Simulation summary

Crystal & Space group & Theory & Result \\
\hline
Ti$_{3}$BiTe & P4/nmm & DFT (r2SCAN) & unit cell volume 232.7 Å³; number of formula units Z 2 \\
Pb$_{3}$ZrTi$_{2}$O$_{9}$ & P4mm & DFT-PBE & unit cell volume (Z = 1) 216.7 Å³ \\
CaGeI$_{4}$ & Pmma & optB86b-vdW & unit cell volume (12 atoms) 455.3 Å³ \\
Sc$_{3}$BPb & Pm$\bar{3}$m & rSCAN & unit cell volume (Z = 1) 102.3 Å³ \\
Zr2PN & P63/mmc & DFT (r2SCAN) & unit cell volume (8 atoms) 121.4 Å³ \\
AgCuZnSiTe$_{4}$ & I$\bar{4}$ & hybrid DFT (HSE06) & unit cell volume 456.3 Å³; number of formula units Z 2 \\
Sr2STe & P4/mmm & r2SCAN+rVV10 & unit cell volume (4 atoms) 130.4 Å³ \\
NaAgCaPbCl6 & R3 & DFT-PBEsol & unit cell volume (hexagonal axes, 30 atoms) 793.0 Å³; volume per atom 26.43 Å³ \\